Simulation summary

Pu2MgCuO8 (No. 65)
functional: r²SCAN shifted to the HSE06 gap
refractive index at 589 nm (along a): 2.78
refractive index at 589 nm (along b): 2.41
refractive index at 589 nm (along c): 3.96

V2NaK3O7 (No. 12)
functional: r²SCAN shifted to the HSE06 gap
refractive index at 589 nm (at 35° from c): 1.74
refractive index at 589 nm (along b): 1.84
refractive index at 589 nm (at 24° from a): 1.86

C14H10O6U (No. 12)
functional: r²SCAN+rVV10 shifted to the HSE06 gap
refractive index at 589 nm (at 19° from a): 1.62
refractive index at 589 nm (at 27° from c): 1.97
refractive index at 589 nm (along b): 2.00

Na3MnIn3S8 (R-3m)
functional: r²SCAN shifted to the HSE06 gap
refractive index at 589 nm (across c): 3.27
refractive index at 589 nm (along c): 2.52

MnMg3I8 (No. 166)
functional: r²SCAN+U+rVV10 shifted to the HSE06 gap
refractive index at 589 nm (across c): 2.16
refractive index at 589 nm (along c): 2.11

CsRbAuP (P21/m)
functional: r²SCAN+rVV10 shifted to the HSE06 gap
refractive index at 589 nm (at 31° from c): 2.48
refractive index at 589 nm (at 49° from a): 3.32
refractive index at 589 nm (along b): 3.62

C10H8BrN (No. 14)
functional: r²SCAN+rVV10 shifted to the HSE06 gap
refractive index at 589 nm (along b): 1.81
refractive index at 589 nm (nearly perpendicular to the bc plane): 2.08
refractive index at 589 nm (at 8° from c): 2.27

AcHIBr (No. 160)
functional: r²SCAN+rVV10 shifted to the HSE06 gap
refractive index at 589 nm (across c): 2.14
refractive index at 589 nm (along c): 2.09

ZrAgKTe3 (No. 11)
functional: r²SCAN+rVV10 shifted to the HSE06 gap
refractive index at 589 nm (at 14° from a): 3.17
refractive index at 589 nm (along b): 3.40
refractive index at 589 nm (at 34° from c): 4.31

Fe(C4H4N8)(SCN)2·2H2O (No. 2)
functional: r²SCAN+rVV10 shifted to the HSE06 gap
refractive index at 589 nm (at 36° from c): 1.51
refractive index at 589 nm (at 27° from b): 2.34
refractive index at 589 nm (at 24° from a): 2.25

CeCaK2F8 (No. 119)
functional: r²SCAN shifted to the HSE06 gap
refractive index at 589 nm (across c): 1.55
refractive index at 589 nm (along c): 1.56

C26H16N2S2 (P-1)
functional: r²SCAN+rVV10 shifted to the HSE06 gap
refractive index at 589 nm (at 33° from b): 1.64
refractive index at 589 nm (at 27° from a): 2.26
refractive index at 589 nm (at 25° from c): 4.66

Np2CdCuO8 (No. 65)
functional: r²SCAN shifted to the HSE06 gap
refractive index at 589 nm (along a): 2.40
refractive index at 589 nm (along b): 2.11
refractive index at 589 nm (along c): 2.35

Bi2TmK3S6 (No. 12)
functional: r²SCAN+rVV10 shifted to the HSE06 gap
refractive index at 589 nm (perpendicular to the ab plane): 2.53
refractive index at 589 nm (along a): 2.84
refractive index at 589 nm (along b): 2.84

C20H28Cd3N2O20 (P-1)
functional: r²SCAN+rVV10 shifted to the HSE06 gap
refractive index at 589 nm (at 30° from a): 1.55
refractive index at 589 nm (nearly perpendicular to the ab plane): 1.85
refractive index at 589 nm (at 48° from b): 1.86

ScLa2K3S6 (No. 12)
functional: r²SCAN+rVV10 shifted to the HSE06 gap
refractive index at 589 nm (perpendicular to the ab plane): 2.18
refractive index at 589 nm (along b): 2.34
refractive index at 589 nm (along a): 2.34

Ti3La2Na2O10 (No. 139)
functional: r²SCAN shifted to the HSE06 gap
refractive index at 589 nm (across c): 2.15
refractive index at 589 nm (along c): 2.18

TaBO4 (I41/amd)
functional: r²SCAN shifted to the HSE06 gap
refractive index at 589 nm (across c): 2.11
refractive index at 589 nm (along c): 2.17

Fe5Ge3O12 (No. 43)
functional: r²SCAN+U shifted to the HSE06 gap
refractive index at 589 nm (along a): 2.01
refractive index at 589 nm (along b): 2.00
refractive index at 589 nm (along c): 1.98

Tl2BiP2S7 (C2/c)
functional: r²SCAN+rVV10 shifted to the HSE06 gap
refractive index at 589 nm (at 50° from c): 2.71
refractive index at 589 nm (along b): 2.84
refractive index at 589 nm (at 19° from a): 2.95

Cs2AgC2O6 (No. 12)
functional: r²SCAN shifted to the HSE06 gap
refractive index at 589 nm (along b): 1.21
refractive index at 589 nm (along a): 1.65
refractive index at 589 nm (perpendicular to the ab plane): 1.86

HgCaF6 (No. 148)
functional: r²SCAN shifted to the HSE06 gap
refractive index at 589 nm (across c): 1.89
refractive index at 589 nm (along c): 1.96

C18H28Cl4N4O10S2Zn (No. 2)
functional: r²SCAN+rVV10 shifted to the HSE06 gap
refractive index at 589 nm (at 47° from c): 1.55
refractive index at 589 nm (at 40° from b): 1.80
refractive index at 589 nm (at 26° from a): 1.85

AcTeBr (Pnma)
functional: r²SCAN+rVV10 shifted to the HSE06 gap
refractive index at 589 nm (along a): 2.80
refractive index at 589 nm (along b): 2.80
refractive index at 589 nm (along c): 2.68